Within PET-OMat-S (machine-learned potential), RuCuAl$_{2}$ (space group Fm$\bar{3}$m) is found to have a lowest optical phonon at the zone centre (negative if imaginary) of 154.2 cm⁻¹.
$\mathrm{Ba_{K}}$ (next to 4 F and 2 H) in K$_{2}$HF (space group P4/mmm) (substituted fraction x = 1/16) was studied in DFT-LDA (remark: doubtful: it includes the strain energy of another functional's geometry), where its substitution energy equals 0.85 eV.
MgZn$_{5}$S$_{6}$ (space group Pmm2) was studied in DFT (PBEsol), where its transverse speed of sound in a polycrystal equals 2.833 km/s and its elastic Debye temperature equals 349.5 K.
Within DFT (r2SCAN), TaRu$_{5}$ (space group P$\bar{6}$2m) is found to have a bulk modulus of 307 GPa.